- orthorhombic Ca3InP3 in Pnma, orthorhombic, point defect P_{In}: r2SCAN with HSE06 band edges (remark: further charges may be stable) no. of unpaired e⁻ (charge +2) 0.00, no. of unpaired e⁻ (charge 0) 0.00, no. of unpaired e⁻ (charge -1) 1, no. of unpaired e⁻ (charge -2) 0.00
- wurtzite GaN in P63mc, Ca on Ga's site: r2SCAN with HSE06 band edges (remark: further charges may be stable) no. of unpaired e⁻ (charge 0) 1, no. of unpaired e⁻ (charge -1) 0.00
- tetragonal MgSnN2 in I-42d, tetragonal, point defect Li_{Mg}: r2SCAN with HSE06 band edges no. of unpaired e⁻ (charge +2) 1, no. of unpaired e⁻ (charge +1) 0.00, no. of unpaired e⁻ (charge 0) 1, no. of unpaired e⁻ (charge -1) 0.00
- BaS2 in C2/c, P on S's site: r2SCAN+rVV10 with HSE06 band edges no. of unpaired e⁻ (charge +1) 0.00, no. of unpaired e⁻ (charge 0) 1, no. of unpaired e⁻ (charge -1) 0.00
- SrHg2O2Cl2 in P21/c, La on Hg's site, site 4e at 0.4 0.67 0.37: r2SCAN with HSE06 band edges (remark: further charges may be stable) no. of unpaired e⁻ (charge +1) 0.00, no. of unpaired e⁻ (charge 0) 1
- Bi3B5O12 in Pnma, Cl on O's site, site 4c at 0.34 0.25 0.15: r2SCAN+rVV10 with HSE06 band edges no. of unpaired e⁻ (charge +1) 0.00, no. of unpaired e⁻ (charge 0) 1, no. of unpaired e⁻ (charge -1) 0.00
- rhombohedral BaZn3V2O8(OH)2 in R-3m, rhombohedral, point defect Va_{V}: r2SCAN with HSE06 band edges (remark: By its imaginary polar vibration the perfect crystal would distort at 0 K, and these numbers are for the undistorted form) no. of unpaired e⁻ (charge +2) 1, no. of unpaired e⁻ (charge +1) 0.00, no. of unpaired e⁻ (charge -1) 0.00, no. of unpaired e⁻ (charge -2) 1, no. of unpaired e⁻ (charge -3) 0.00
- tetragonal Ga2GeSe in I-42d, tetragonal, point defect Ge_{Ga}: r2SCAN with HSE06 band edges no. of unpaired e⁻ (charge +1) 0.00, no. of unpaired e⁻ (charge 0) 1
- triclinic CuP10 in P-1, triclinic, point defect Si_{P}, site 2i at 0.5 0.63 0.25: r2SCAN+rVV10 with HSE06 band edges no. of unpaired e⁻ (charge 0) 1, no. of unpaired e⁻ (charge -1) 0.00
- tetragonal NaS2 in I-42d, tetragonal, point defect H_{i}: r2SCAN with HSE06 band edges no. of unpaired e⁻ (charge +1) 0.00, no. of unpaired e⁻ (charge 0) 1, no. of unpaired e⁻ (charge -1) 0.00
- 2H-WTe2, point defect H_{i}: r2SCAN+rVV10 with HSE06 band edges no. of unpaired e⁻ (charge +1) 0.00, no. of unpaired e⁻ (charge 0) 1
- MgCdTe2 in Pmn21, Cd vacancy: r2SCAN+rVV10 with HSE06 band edges no. of unpaired e⁻ (charge +2) 0.00, no. of unpaired e⁻ (charge -1) 1, no. of unpaired e⁻ (charge -2) 0.00
- KLaTe2 in R-3m, Zr on La's site: r2SCAN+rVV10 with HSE06 band edges (remark: further charges may be stable) no. of unpaired e⁻ (charge +1) 0.00, no. of unpaired e⁻ (charge 0) 1
- alpha-La2S3, point defect N_{S}, site 4c at 0.15 0.25 0.78: r2SCAN+rVV10 with HSE06 band edges no. of unpaired e⁻ (charge +2) 1, no. of unpaired e⁻ (charge +1) 0.00, no. of unpaired e⁻ (charge -1) 0.00
- LiGeBO4 in I-4, N on O's site: r2SCAN with HSE06 band edges no. of unpaired e⁻ (charge +3) 0.00, no. of unpaired e⁻ (charge +2) 1, no. of unpaired e⁻ (charge +1) 0.00, no. of unpaired e⁻ (charge 0) 1, no. of unpaired e⁻ (charge -1) 0.00
- Ruddlesden-Popper Sr2HfO4 in I4/mmm, Nb on Hf's site: r2SCAN with HSE06 band edges (remark: The perfect crystal gains by a distortion that a defect or a carrier set off in another calculation, so it is probably unstable at 0 K, and these numbers are for the undistorted form) no. of unpaired e⁻ (charge +1) 0.00, no. of unpaired e⁻ (charge 0) 1, no. of unpaired e⁻ (charge -1) 2, no. of unpaired e⁻ (charge -2) 3
- CdZn3S4 in P-43m, Zn vacancy: r2SCAN with HSE06 band edges no. of unpaired e⁻ (charge +2) 0.00, no. of unpaired e⁻ (charge 0) 0.00, no. of unpaired e⁻ (charge -1) 1, no. of unpaired e⁻ (charge -2) 0.00
- tetragonal AgMg2GaS4 in I-42m, tetragonal, point defect v_{Ga}: r2SCAN with HSE06 band edges (remark: further charges may be stable) no. of unpaired e⁻ (charge +3) 0.00, no. of unpaired e⁻ (charge +2) 1, no. of unpaired e⁻ (charge +1) 0.00, no. of unpaired e⁻ (charge 0) 1, no. of unpaired e⁻ (charge -1) 0.00, no. of unpaired e⁻ (charge -2) 1
- cubic Cd3BeSe4 in P-43m, cubic, point defect N_{Se}: r2SCAN+rVV10 with HSE06 band edges (remark: further charges may be stable) no. of unpaired e⁻ (charge 0) 1, no. of unpaired e⁻ (charge -1) 0.00
- cubic YAlF6 in Fm-3m, cubic, point defect v_{F}: r2SCAN with HSE06 band edges no. of unpaired e⁻ (charge +1) 0.00, no. of unpaired e⁻ (charge 0) 1, no. of unpaired e⁻ (charge -1) 0.00
- sulvanite-type Cu3NbS4, point defect N_{S}: r2SCAN with HSE06 band edges no. of unpaired e⁻ (charge 0) 1, no. of unpaired e⁻ (charge -1) 0.00
- GeSeS in P21/c, Ge vacancy: r2SCAN+rVV10 with HSE06 band edges (remark: further charges may be stable) no. of unpaired e⁻ (charge +2) 0.00, no. of unpaired e⁻ (charge 0) 0.00, no. of unpaired e⁻ (charge -1) 1, no. of unpaired e⁻ (charge -2) 0.00
- Mg2Si2AsP3 in C2, Si vacancy: r2SCAN with HSE06 band edges (remark: further charges may be stable) no. of unpaired e⁻ (charge +2) 0.00, no. of unpaired e⁻ (charge +1) 1, no. of unpaired e⁻ (charge 0) 0.00, no. of unpaired e⁻ (charge -2) 0.00
- zircon LuVO4, point defect H_{i}: r2SCAN with HSE06 band edges no. of unpaired e⁻ (charge +1) 0.00, no. of unpaired e⁻ (charge 0) 1
- triclinic K2ZnSb(SH)S3 in P-1, triclinic, point defect N_{S}, site 2i at 0.01 0.8 0.29: r2SCAN with HSE06 band edges no. of unpaired e⁻ (charge -2) 1
- zinc-blende Ge0.5Si0.5, point defect Au_{Si}: r2SCAN with HSE06 band edges (remark: further charges may be stable) no. of unpaired e⁻ (charge 0) 1, no. of unpaired e⁻ (charge -1) 0.00
- orthorhombic Ba2Al2O5 in Imma, orthorhombic, point defect O_{i}: r2SCAN with HSE06 band edges (remark: further charges may be stable; The perfect crystal gains by a distortion that a defect or a carrier set off in another calculation, so it is probably unstable at 0 K, and these numbers are for the undistorted form) no. of unpaired e⁻ (charge -1) 1, no. of unpaired e⁻ (charge -2) 0.00
- hexagonal La3CuSiSe7 in P63, hexagonal, point defect Cu_{Si}: r2SCAN+rVV10 with HSE06 band edges (remark: further charges may be stable) no. of unpaired e⁻ (charge 0) 1, no. of unpaired e⁻ (charge -1) 2, no. of unpaired e⁻ (charge -2) 1, no. of unpaired e⁻ (charge -3) 0.00
- hexagonal Dy3CuGeSe7 in P63, hexagonal, point defect Al_{Ge}: r2SCAN with HSE06 band edges (remark: further charges may be stable) no. of unpaired e⁻ (charge 0) 1, no. of unpaired e⁻ (charge -1) 0.00
- full-Heusler Ru2TiSn, point defect H_{i}: r2SCAN with HSE06 band edges no. of unpaired e⁻ (charge +1) 0.00, no. of unpaired e⁻ (charge 0) 1
- La3CuSiS7 in P63, Cu on Si's site: r2SCAN with HSE06 band edges no. of unpaired e⁻ (charge 0) 1, no. of unpaired e⁻ (charge -1) 2, no. of unpaired e⁻ (charge -2) 1, no. of unpaired e⁻ (charge -3) 0.00
- orthorhombic Ba2TiS4 in Pnma, orthorhombic, point defect P_{S}, site 4c at 0.19 0.25 0.4: r2SCAN+rVV10 with HSE06 band edges no. of unpaired e⁻ (charge +3) 0.00, no. of unpaired e⁻ (charge +2) 1, no. of unpaired e⁻ (charge +1) 0.00, no. of unpaired e⁻ (charge -1) 0.00